Computed values

We ran r²SCAN on tetragonal SnTiO$_4$ in I4$_1$md and found that its switching energy barrier ΔE (upper limit) is 230 meV per atom, its upper bound to the double-well depth of the polar distortion is 193 meV per atom, its intrinsic coercive field E$_c$ (upper bound) is 65.8 MV/cm and its total-energy difference E(nonpolar reference) − E(polar) is 193 meV per atom.

We ran r²SCAN on ZnP2O6 in Cc and found that its switching energy barrier ΔE (upper limit) is 119 meV per atom, its upper bound to the double-well depth of the polar distortion is 33.2 meV per atom, its intrinsic coercive field E$_c$ (upper bound) is 191 MV/cm and its total-energy difference E(nonpolar reference) − E(polar) is 33.2 meV per atom.